Sn3SiO5 (C2) by PET-MAD, harmonic, at constant volume, on a structure that the potential relaxed and DFT didn't → harmonic heat capacity at 298 K by a learned potential 175.5 J/(mol K)
Ni7B (C2/m) by PET-OMat, harmonic, at constant volume, on a structure that the potential relaxed and DFT didn't → harmonic heat capacity at 298 K by a learned potential 176.0 J/(mol K)
V3PdSb3 (P3_112) by PET-OMat, harmonic, at constant volume, on a structure that the potential relaxed and DFT didn't → harmonic heat capacity at 298 K by a learned potential 165.9 J/(mol K)
CaSc2O4 (Cmcm) by a learned potential, harmonic, at constant volume, on a structure that the potential relaxed and DFT didn't → harmonic heat capacity at 298 K by a learned potential 133.7 J/(mol K)
Ga2GeSe (I-42d) by a learned potential, harmonic, at constant volume, on a structure that the potential relaxed and DFT didn't → harmonic heat capacity at 298 K by a learned potential 93.6 J/(mol K)
YMg9 (P-6m2), element: Y by a learned potential, harmonic, at constant volume, on a structure that the potential relaxed and DFT didn't → harmonic heat capacity at 298 K by a learned potential 237 J/(mol K)
SrNb2O5 (Cmmm) by PET-MAD, harmonic, at constant volume, on a structure that the potential relaxed and DFT didn't → harmonic heat capacity at 298 K by a learned potential 161.6 J/(mol K)
GaHfSbO6 (Pna21) by PET-MAD, harmonic, at constant volume, on a structure that the potential relaxed and DFT didn't → harmonic heat capacity at 298 K by a learned potential 163.8 J/(mol K)
Ti2(CN2)N2 (Immm) by PET-MAD, harmonic, at constant volume, on a structure that the potential relaxed and DFT didn't → harmonic heat capacity at 298 K by a learned potential 116.2 J/(mol K)
Li6Mg3CrGe2O12 (P1) by a learned potential, harmonic, at constant volume, without any electrons' part, on a structure that the potential relaxed and DFT didn't → harmonic heat capacity at 298 K by a learned potential 422 J/(mol K)
Ba9Sn5Br16 (R-3m) by a learned potential, harmonic, at constant volume, without any electrons' part, on a structure that the potential relaxed and DFT didn't → harmonic heat capacity at 298 K by a learned potential 735 J/(mol K)
ordered In0.5Ga1.5O3 (C2/c) by PET-MAD, harmonic, at constant volume, on a structure that the potential relaxed and DFT didn't → harmonic heat capacity at 298 K by a learned potential 93.5 J/(mol K)
LaBiRuO5 (P2_1/c) by PET-OMat, harmonic, at constant volume, on a structure that the potential relaxed and DFT didn't → harmonic heat capacity at 298 K by a learned potential 167.2 J/(mol K)
OsTeSe (P213), element: Te by a learned potential, harmonic, at constant volume, on a structure that the potential relaxed and DFT didn't → harmonic heat capacity at 298 K by a learned potential 69.9 J/(mol K)
Na2TlCl3 (P-3m1) by a learned potential, harmonic, at constant volume, on a structure that the potential relaxed and DFT didn't → harmonic heat capacity at 298 K by a learned potential 144.6 J/(mol K)
Ag2SiSeS2 (Cmc2_1), element: Ag by a learned potential, harmonic, at constant volume, without any electrons' part, on a structure that the potential relaxed and DFT didn't → harmonic heat capacity at 298 K by a learned potential 133.8 J/(mol K)
Ca2FeOsO6 (P2_1/c) by a learned potential, harmonic, at constant volume, without any electrons' part, on a structure that the potential relaxed and DFT didn't → harmonic heat capacity at 298 K by a learned potential 195 J/(mol K)
WC-type MoN by a learned potential, harmonic, at constant volume, on a structure that the potential relaxed and DFT didn't → harmonic heat capacity at 298 K by a learned potential 39.2 J/(mol K)
Ta2ON2 (Pmn2_1) by PET-MAD, harmonic, at constant volume, on a structure that the potential relaxed and DFT didn't → harmonic heat capacity at 298 K by a learned potential 93.5 J/(mol K)
Sr4TaP (P-3m1) by PET-OMat, harmonic, at constant volume, on a structure that the potential relaxed and DFT didn't → harmonic heat capacity at 298 K by a learned potential 145.8 J/(mol K)
SrScRhS4 (P2_1/m) by PET-MAD, harmonic, at constant volume, on a structure that the potential relaxed and DFT didn't → harmonic heat capacity at 298 K by a learned potential 158.2 J/(mol K)
IrAg (P4/nmm) by PET-MAD, harmonic, at constant volume, on a structure that the potential relaxed and DFT didn't → harmonic heat capacity at 298 K by a learned potential 48.4 J/(mol K)
Sc4GaS3 (P6_3/mmc), element: Ga, at: M by a learned potential, harmonic, at constant volume, without any electrons' part, on a structure that the potential relaxed and DFT didn't → harmonic heat capacity at 298 K by a learned potential 178.4 J/(mol K)
Sc2Si (P-62m) by PET-OMat, harmonic, at constant volume, on a structure that the potential relaxed and DFT didn't → harmonic heat capacity at 298 K by a learned potential 69.0 J/(mol K)
NiCu2GeP4 (P1) by PET-MAD, harmonic, at constant volume, on a structure that the potential relaxed and DFT didn't → harmonic heat capacity at 298 K by a learned potential 176.8 J/(mol K)
NbCr4C3 (R-3m) by a learned potential, harmonic, at constant volume, without any electrons' part, on a structure that the potential relaxed and DFT didn't → harmonic heat capacity at 298 K by a learned potential 147.2 J/(mol K)
HgBeSe2 (Pna2_1) by PET-MAD, harmonic, at constant volume, on a structure that the potential relaxed and DFT didn't → harmonic heat capacity at 298 K by a learned potential 88.8 J/(mol K)
CuAl2SiTe6 (C2) by PET-MAD, harmonic, at constant volume, on a structure that the potential relaxed and DFT didn't → harmonic heat capacity at 298 K by a learned potential 233 J/(mol K)
Sr2FeAuS4 (Pmm2) by PET-OMat, harmonic, at constant volume, on a structure that the potential relaxed and DFT didn't → harmonic heat capacity at 298 K by a learned potential 186.4 J/(mol K)
LiBaO3 (P-1) by a learned potential, harmonic, at constant volume, without any electrons' part, on a structure that the potential relaxed and DFT didn't → harmonic heat capacity at 298 K by a learned potential 102.5 J/(mol K)
Co2NbSi (P6_3/mmc) by PET-MAD, harmonic, at constant volume, on a structure that the potential relaxed and DFT didn't → harmonic heat capacity at 298 K by a learned potential 88.8 J/(mol K)
ordered Mg0.5Zn0.5O (Pna2_1) by a learned potential, harmonic, at constant volume, without any electrons' part, on a structure that the potential relaxed and DFT didn't → harmonic heat capacity at 298 K by a learned potential 37.4 J/(mol K)